Calculated properties

Compound  Symmetry  Theory  Volume of the conventional unit cell (24 atoms) [Å³]
Ag<sub>5</sub>SeO<sub>4</sub>F<sub>2</sub>  Amm2  r²SCAN  375.8